DFT results

When Mn₂FePd [Pmm2] (at a pressure of 4 GPa) is calculated with HSE06 (remark: doubtful: the cells may be in different spin or electronic states, so their differences needn't come from the stated change), the D(E) averaged from about 0.2 eV below to about 0.2 eV above E_F is 0.249 states/eV per atom.
We ran vdW-DF3-opt1 on ordered Ba₂Zn₀.₅Cd₀.₅ [Cmmm] ((001) in-plane biaxial strain of -4.5%) and found that its D(E) averaged from about 0.2 eV below to about 0.2 eV above E_F is 1.063 states/eV per atom, its energy difference ΔE with respect to the unstrained lattice is 19.98 meV atom⁻¹ and its ⟨σ_∥⟩ (tension positive) is -1.851 GPa.
When cubic Sc₃In is calculated with WC+SOC, the D(E) averaged from about 0.2 eV below to about 0.2 eV above E_F is 1.843 states/eV per atom and the average band velocity magnitude at E_F is 1.748 10⁵ m/s.
We ran r2SCAN on a (1 1 0)-oriented surface of HfTiAuCu [P4mm] (slab thickness = 11.6 Å) and found that its D(E) averaged from about 0.2 eV below to about 0.2 eV above E_F is 0.666 states/eV per atom.